{"compound": "IrCu₂Zn₈", "space_group": "#71", "method": "r2SCAN", "orbital-resolved DOS at EF for Ir 5d (eV⁻¹ per Ir atom)": 0.45, "orbital-resolved DOS at EF for Cu 3d (eV⁻¹ per Cu atom)": 0.054, "orbital-resolved DOS at EF for Zn 3d (eV⁻¹ per Zn atom)": 0.007}
{"compound": "Ca₄Sb₃", "space_group": "#220", "method": "r2SCAN+rVV10", "Im ε_inter at ħω = 0.5 eV": 45, "Im ε_inter at ħω = 0.75 eV": 14, "Im ε_inter at ħω = 1 eV": 5.2, "Im ε_inter at ħω = 1.25 eV": 4.6, "Im ε_inter at ħω = 1.5 eV": 1.6, "Im ε_inter at ħω = 2 eV": 0.38}